First-principles data

Ga₄GeSb₂Te (Fmm2, orthorhombic), Fmm2 ordered phase; MS2 (remark: doubtful: it includes the strain energy of another functional's geometry); energy difference ΔE with respect to the I4̄2m ordered configuration: 10.95 meV atom⁻¹
Mo₂Se₃S (P6̄m2, hexagonal), holes; r2SCAN with spin–orbit coupling (remark: The undoped crystal's own electrons and holes change the coefficient by 10 μV/K or more up to 10¹⁹ per cm³ at 600 K and up to 10¹⁹ at 900 K, and the second set's often at heavier doping and lower temperature too. Those values, of which some even have their sign reversed, hang on the gap, and on giving electrons and holes the same relaxation time. r2SCAN usually makes a gap too narrow); thermoelectric power (TEP) at room temperature with doping of 1e+18 per cubic centimetre: 477 uV/K; thermoelectric power (TEP) at room temperature with doping of 1e+19 per cubic centimetre: 282 uV/K; thermoelectric power (TEP) at room temperature with doping of 1e+20 per cubic centimetre: 123 uV/K; thermoelectric power (TEP) at room temperature with doping of 1e+21 per cubic centimetre: 48 uV/K
CaGa₃B₄O₁₂ (R32, rhombohedral); DFT-r2SCAN; shear modulus μ: 64.1 GPa; modulus of elasticity in tension: 171 GPa; Poisson's ratio: 0.34; density: 4.14 g/cm³; inverse volume compressibility: 165 GPa; universal anisotropy index A^U: 0.78
La₄SiSbS₂ (P2/m, monoclinic); r2SCAN+rVV10; λ_dip (reflectance): 630 nm; dip reflectance: 29 %
FePb₄Sb₆S₁₄ (P2₁/c, monoclinic); HSE06, corrected for spin-orbit coupling; E_f: -0.36 eV/atom
PbCa₂Br₆, atomically thin sheet; DFT-HSE06; lattice parameter a: 4.336 Å; cell parameter along the b axis: 22.70 Å; distance between the outermost atomic planes: 3.233 Å
BaSr2BiN (P4/mmm); r2SCAN+rVV10; absorption cross section per particle volume (C_abs/V) for a small sphere immersed in water, 400 to 700 nm: 9.0 μm²/μm³; absorption cross section per particle volume (C_abs/V) for a small sphere immersed in water, 700 to 1350 nm: 1.9 μm²/μm³
Ni₂ZnO₄ (I4₁/a, tetragonal), calculated at 600 K; r2SCAN+U; median MFP of heat-carrying phonons: 40 nm; median group velocity of heat-carrying phonons: 3.6 km/s; median relaxation time τ of the heat carriers: 9.3 ps
LiGeSbTe₃ (P3m1, trigonal); DFT-r2SCAN; atomic volume: 28.3 Å^3/atom
CrTiP (P6̄2m, hexagonal); DFT-r2SCAN; Cr–P nearest-neighbor distance: 2.29 Å; Ti–P nearest-neighbor distance: 2.52 Å
PtSr₂H₄ (I4/mmm, tetragonal), -1% (001) biaxial strain; optB88-vdW; lowest zone-center optical phonon frequency (negative if imaginary): 86.53 cm^-1
La2Pd3Ga4Si (P-4m2); DFT-r2SCAN; absorption cross section per particle volume (C_abs/V) for a small sphere immersed in water, 400 to 700 nm: 20 μm²/μm³; absorption cross section per particle volume (C_abs/V) for a small sphere immersed in water, 700 to 1350 nm: 5.5 μm²/μm³
Pt₂PdLa (R3̄m, rhombohedral); DFT-r2SCAN; worst-axis ρ0λ: 28.7 ×10⁻¹⁶ Ω m²
cadmium dibromide (R3̄m, rhombohedral); r2SCAN+rVV10; lattice strain on going from bulk to free-standing monolayer: 0.0 %; interlayer d-spacing of the bulk: 6.28 Å; shortest interatomic distance between layers: 3.90 Å
hafnium tin carbide MAX phase (P6₃/mmc, hexagonal); DFT-r2SCAN; shear modulus of a randomly oriented polycrystal: 95.5 GPa; aggregate Young's modulus: 237 GPa; Poisson coefficient ν in the isotropic approximation: 0.239; c11: 265 GPa; c12: 72.9 GPa; c13: 103 GPa; vs measured: Young's modulus 237 GPa (211 MAX phase)
Al₂ZrMg (P4/mmm, tetragonal); Meep, on r2SCAN; ER of the wire-grid polarizer (WGP) at 365 nm: 31.6 dB; wire-grid transmission for the passed polarisation at 365 nm: 65 %